Calculated properties

We ran r2SCAN on monoclinic Mg3Sr4Zn2 in C2/m, #12 and found that its principal component of the electric field gradient at the zinc site is 1.20 ×10²¹ V/m², its asymmetry parameter η of the Zn EFG tensor is 0.69, its Zn quadrupolar coupling constant C_Q (absolute value) is 3.53 MHz and its highest Zn NQR frequency is 0.984 MHz.